Simulation summary

| Formula | Symmetry | Case | Functional | Remark | Result |
|---|---|---|---|---|---|
| 4H-SiC | - | V_C-H_i | HSE06 | - | binding energy (positive if they attract) (Fermi level at the valence band's top) 0.83 eV; binding energy (positive if they attract) (Fermi level at mid-gap) 2.34 eV; binding energy (positive if they attract) (Fermi level at the conduction band's bottom) 0.72 eV; binding energy (positive if they attract) (between neutral defects) 3.00 eV |
| HfZrO4 | Pc | Sr on Hf's site next to Sr on Hf's site, an ordered alloy | HSE06 | Sr_Hf–Sr_Hf(-4) can rearrange into a lower defect | binding energy (positive if they attract) (Sr_Hf(-2) + Sr_Hf(-2) → Sr_Hf–Sr_Hf(-4)) -0.70 eV |
| ferroelectric orthorhombic HfO2 | - | F_O-Mg_Hf | r2SCAN | - | binding energy (positive if they attract) (F_O(+1) + Mg_Hf(-2) → F_O–Mg_Hf(-1)) 0.90 eV; binding energy (positive if they attract) (F_O(-1) + Mg_Hf(-2) → F_O–Mg_Hf(-3)) 0.39 eV |
| alpha-quartz SiO2 | - | As_Si-V_Si | PBE0 | As_Si–v_Si(-3) may not be converged; the host may rearrange around v_Si(-2) | binding energy (positive if they attract) (As_Si(-1) + v_Si(-2) → As_Si–v_Si(-3)) 2.08 eV |
| GaN | - | Fe_Ga-H_i | HSE06 | - | binding energy (positive if they attract) (Fermi level at the valence band's top) 0.22 eV; binding energy (positive if they attract) (Fermi level at mid-gap) 0.43 eV; binding energy (positive if they attract) (Fermi level at the conduction band's bottom) 0.85 eV; binding energy (positive if they attract) (between neutral defects) 2.02 eV |
| sapphire (Al2O3) | - | La_Al-Zr_Al | PBE0 | - | binding energy (positive if they attract) (La_Al(+2) + Zr_Al(+1) → La_Al–Zr_Al(+3)) -0.23 eV; binding energy (positive if they attract) (La_Al(+1) + Zr_Al(+1) → La_Al–Zr_Al(+2)) 0.06 eV; binding energy (positive if they attract) (La_Al(0) + Zr_Al(+1) → La_Al–Zr_Al(+1)) 0.37 eV; binding energy (positive if they attract) (La_Al(0) + Zr_Al(0) → La_Al–Zr_Al(0)) 0.38 eV; binding energy (positive if they attract) (La_Al(0) + Zr_Al(-1) → La_Al–Zr_Al(-1)) 0.75 eV |
| GaAs | - | S_As-H_i | HSE06 | - | binding energy (positive if they attract) (S_As(+1) + H_i(+1) → S_As–H_i(+2)) -0.36 eV; binding energy (positive if they attract) (S_As(+1) + H_i(-1) → S_As–H_i(0)) 0.83 eV |